{"compound": "B19 TiAu", "system": "biaxial ε∥ = +1%, (001) plane", "method": "PBEsol+DMFT", "electronic heat capacity coefficient γ [mJ/(mol K²)]": 16.208}
{"compound": "calcium iridium antimonide (CaIr4Sb12)", "space_group": "Im-3", "method": "r²SCAN", "energy above hull [meV/atom]": 73, "cohesive energy [eV/atom]": 4.01, "states at Fermi level [per eV per atom]": 0.25, "unenhanced Sommerfeld coefficient [mJ/(mol K²)]": 10.0, "density [g/cm³]": 9.07, "formation energy with spin-orbit coupling [eV/atom]": -0.407}
{"compound": "NbMnNi intermetallic", "space_group": "Amm2", "method": "r²SCAN", "energy above hull [meV/atom]": 58, "cohesive energy [eV/atom]": 4.91, "states at Fermi level [per eV per atom]": 0.90, "unenhanced Sommerfeld coefficient [mJ/(mol K²)]": 6.33, "density [g/cm³]": 8.42}
{"compound": "Ta3Pd intermetallic", "space_group": "Pm-3n", "method": "GGA-PBEsol", "lowest optical phonon at the zone centre (negative if imaginary) [cm⁻¹]": 83.23, "mean linear thermal expansion coefficient at 300 K [10⁻⁶/K]": 6.288, "mean Grüneisen parameter at 300 K": 1.748, "heat capacity at constant pressure at 300 K [J/(mol K)]": 99.92, "entropy at 298.15 K [J/(mol K)]": 157.68}
{"compound": "FeIr4Al5", "space_group": "P4/mmm", "method": "r²SCAN", "energy above hull [meV/atom]": 21, "cohesive energy [eV/atom]": 6.00, "states at Fermi level [per eV per atom]": 0.15, "unenhanced Sommerfeld coefficient [mJ/(mol K²)]": 3.6, "density [g/cm³]": 12.26, "formation energy with spin-orbit coupling [eV/atom]": -0.865}
{"compound": "Y2Al2Sn intermetallic", "space_group": "P4/mbm", "method": "r²SCAN", "energy above hull [meV/atom]": 114, "cohesive energy [eV/atom]": 4.31, "states at Fermi level [per eV per atom]": 0.32, "unenhanced Sommerfeld coefficient [mJ/(mol K²)]": 3.80, "density [g/cm³]": 4.92, "formation energy with spin-orbit coupling [eV/atom]": -0.576}
{"compound": "Sc5As2Se2", "space_group": "Cmce", "method": "r²SCAN", "energy above hull [meV/atom]": 132, "cohesive energy [eV/atom]": 4.88, "states at Fermi level [per eV per atom]": 0.59, "unenhanced Sommerfeld coefficient [mJ/(mol K²)]": 12.42, "density [g/cm³]": 5.00}
{"compound": "Au3GeSb2", "space_group": "I4/mmm", "method": "r²SCAN", "energy above hull [meV/atom]": 92, "cohesive energy [eV/atom]": 3.15, "states at Fermi level [per eV per atom]": 0.44, "unenhanced Sommerfeld coefficient [mJ/(mol K²)]": 6.24, "density [g/cm³]": 11.31, "formation energy with spin-orbit coupling [eV/atom]": 0.053}
{"compound": "YZrSn intermetallic", "space_group": "P4/nmm", "method": "r²SCAN", "energy above hull [meV/atom]": 0.0, "cohesive energy [eV/atom]": 5.07, "states at Fermi level [per eV per atom]": 0.62, "unenhanced Sommerfeld coefficient [mJ/(mol K²)]": 4.35, "density [g/cm³]": 6.29, "formation energy with spin-orbit coupling [eV/atom]": -0.711}
{"compound": "Ti2MoAl intermetallic", "space_group": "Fm-3m", "method": "r²SCAN", "energy above hull [meV/atom]": 7, "cohesive energy [eV/atom]": 5.00, "states at Fermi level [per eV per atom]": 0.74, "unenhanced Sommerfeld coefficient [mJ/(mol K²)]": 6.92, "density [g/cm³]": 5.72}
{"compound": "Ni50Pd50 metallic glass (at.%)", "method": "r²SCAN", "remark": "a learned potential made the glass; some cells are partly ordered", "states at Fermi level [per eV per atom]": 2.4, "bare Sommerfeld coefficient [×10⁻⁴ k_B/K per atom]": 6.9}
{"compound": "chromium cobalt sulfide (CrCo3S4)", "space_group": "P-43m", "system": "biaxial ε∥ = -1%, (001) plane", "method": "PBEsol+DMFT", "electronic heat capacity coefficient γ [mJ/(mol K²)]": 21.768}
{"compound": "Ca3YGa4", "space_group": "P4/mmm", "method": "r²SCAN", "energy above hull [meV/atom]": 69, "cohesive energy [eV/atom]": 3.24, "states at Fermi level [per eV per atom]": 0.47, "unenhanced Sommerfeld coefficient [mJ/(mol K²)]": 8.96, "density [g/cm³]": 4.25}
{"compound": "amorphous Ge13Sb5Se82", "method": "r2SCAN+rVV10", "remark": "a learned potential made the glass", "vibrational entropy at 300 K [k_B per atom]": 5.16, "zero-point energy [meV/atom]": 25.8}
{"compound": "vanadium nitride (V3N2)", "space_group": "Pmn21", "method": "PBEsol, harmonic", "ratio of the lowest phonon gap's upper edge to its lower (1 if there is no gap) by PBEsol": 1.1, "zero-point energy by PBEsol [meV per atom]": 74.4, "vibrational entropy at 298 K by PBEsol [J/(mol K)]": 76.5, "harmonic heat capacity per volume at 298 K by PBEsol [MJ/(m³·K)]": 3.178}
{"compound": "hafnium indium nitride (Hf6In2N)", "space_group": "Fm-3m", "method": "r²SCAN", "energy above hull [meV/atom]": 71, "cohesive energy [eV/atom]": 5.85, "states at Fermi level [per eV per atom]": 0.99, "unenhanced Sommerfeld coefficient [mJ/(mol K²)]": 21.06, "density [g/cm³]": 12.45, "formation energy with spin-orbit coupling [eV/atom]": -0.548}
{"compound": "SrRhGa", "space_group": "P4/nmm", "system": "(101) surface, 3.7 Å film", "method": "PBEsol+DMFT", "electronic heat capacity coefficient γ [mJ/(mol K²)]": 2.529}
{"compound": "MnAsSe4", "space_group": "C2/m", "method": "r2SCAN+rVV10", "energy above hull [meV/atom]": 46, "cohesive energy [eV/atom]": 3.24, "states at Fermi level [per eV per atom]": 0.25, "unenhanced Sommerfeld coefficient [mJ/(mol K²)]": 3.48, "density [g/cm³]": 5.55}
{"compound": "rubidium calcium bromide (RbCaBr3)", "space_group": "Pnma", "method": "r2SCAN+rVV10", "isochoric heat capacity (50 K) [J/(mol K)]": 71.5, "isochoric heat capacity (100 K) [J/(mol K)]": 102.5, "isochoric heat capacity (200 K) [J/(mol K)]": 118.0, "isochoric heat capacity (298 K) [J/(mol K)]": 121.5, "isochoric heat capacity (600 K) [J/(mol K)]": 124.0, "isochoric heat capacity (1000 K) [J/(mol K)]": 124.5}
{"compound": "Zn3Ir3Co2 intermetallic", "space_group": "Pmmn", "system": "2:2 superlattice", "method": "PBEsol+DMFT", "electronic heat capacity coefficient γ [mJ/(mol K²)]": 30.400}
{"compound": "Cs2RbH3", "space_group": "P-3m1", "system": "element: H", "method": "r2SCAN, harmonic, at constant volume", "harmonic heat capacity at 298 K by r2SCAN [J/(mol K)]": 119.4}
{"compound": "ZrTiSe4", "space_group": "P2/m", "system": "-3% biaxial strain in the (100) plane", "method": "PBEsol+DMFT", "electronic heat capacity coefficient γ [mJ/(mol K²)]": 2.568}
{"compound": "TiCo4Ga intermetallic", "space_group": "F-43m", "system": "cell parameters taken from LuCo4Ga", "method": "PBEsol+DMFT", "electronic heat capacity coefficient γ [mJ/(mol K²)]": 43.950}
{"compound": "Tl3AsS4 fangite", "method": "r2SCAN+rVV10", "vibrational entropy (50 K) [J/(mol K)]": 88.0, "vibrational entropy (100 K) [J/(mol K)]": 171.2, "vibrational entropy (200 K) [J/(mol K)]": 281.6, "vibrational entropy (298 K) [J/(mol K)]": 353.6, "vibrational entropy (600 K) [J/(mol K)]": 488.8, "vibrational entropy (1000 K) [J/(mol K)]": 589.6}
{"compound": "ZrNb2Co9", "space_group": "R-3m", "method": "r²SCAN", "energy above hull [meV/atom]": 47, "cohesive energy [eV/atom]": 5.17, "states at Fermi level [per eV per atom]": 1.13, "unenhanced Sommerfeld coefficient [mJ/(mol K²)]": 31.9, "density [g/cm³]": 8.69}
{"compound": "cubic perovskite BaNbO3", "space_group": "Pm-3m", "system": "at 10 GPa", "method": "r²SCAN", "lowest optical phonon at the zone centre (negative if imaginary) [cm⁻¹]": 153.3, "mean linear thermal expansion coefficient at 300 K [10⁻⁶/K]": 4.893, "mean Grüneisen parameter at 300 K": 1.333, "heat capacity at constant pressure at 300 K [J/(mol K)]": 100.15, "entropy at 298.15 K [J/(mol K)]": 102.30}
{"compound": "Sn2Sb2Te5", "space_group": "P-3m1", "method": "r2SCAN+rVV10", "energy above hull [meV/atom]": 16, "cohesive energy [eV/atom]": 2.97, "states at Fermi level [per eV per atom]": 0.07, "unenhanced Sommerfeld coefficient [mJ/(mol K²)]": 1.53, "density [g/cm³]": 6.33, "formation energy with spin-orbit coupling [eV/atom]": -0.178}
{"compound": "samarium cobalt germanide (SmCo2Ge2)", "space_group": "I4/mmm", "method": "PBEsol+DMFT", "electronic heat capacity coefficient γ [mJ/(mol K²)]": 9.115}
{"compound": "Li2NiAl8 intermetallic", "space_group": "P4/mmm", "method": "r²SCAN", "energy above hull [meV/atom]": 10, "cohesive energy [eV/atom]": 3.54, "states at Fermi level [per eV per atom]": 0.27, "unenhanced Sommerfeld coefficient [mJ/(mol K²)]": 7.0, "density [g/cm³]": 2.78}
{"compound": "indium telluride (InTe5)", "space_group": "Cm", "method": "r2SCAN+rVV10", "energy above hull [meV/atom]": 97, "cohesive energy [eV/atom]": 2.61, "states at Fermi level [per eV per atom]": 0.62, "unenhanced Sommerfeld coefficient [mJ/(mol K²)]": 8.76, "density [g/cm³]": 6.66, "formation energy with spin-orbit coupling [eV/atom]": -0.088}
{"compound": "Sr9Sb3N2", "space_group": "P-3m1", "method": "r2SCAN+rVV10", "energy above hull [meV/atom]": 56, "cohesive energy [eV/atom]": 3.55, "states at Fermi level [per eV per atom]": 0.19, "unenhanced Sommerfeld coefficient [mJ/(mol K²)]": 6.2, "density [g/cm³]": 4.62, "formation energy with spin-orbit coupling [eV/atom]": -1.012}
{"compound": "a-W46Ta29Co10N15", "method": "r²SCAN", "remark": "a learned potential made the glass", "vibrational entropy at 300 K [k_B per atom]": 4.03, "zero-point energy [meV/atom]": 36.8}